amorphous Fe0.82B0.06Co0.06Zr0.06; r2SCAN meta-GGA (remark: a learned potential made the glass; this method failed its lab check); phonon contribution to the thermal conductivity at 300 K: 0.86 W/m-K
amorphous Co0.77Si0.13P0.1; r2SCAN meta-GGA (remark: a learned potential made the glass; this method failed its lab check); phonon contribution to the thermal conductivity at 300 K: 0.89 W/m-K
amorphous Fe0.54Ni0.18P0.18B0.1; r2SCAN meta-GGA (remark: a learned potential made the glass; this method failed its lab check); phonon contribution to the thermal conductivity at 300 K: 0.80 W/m-K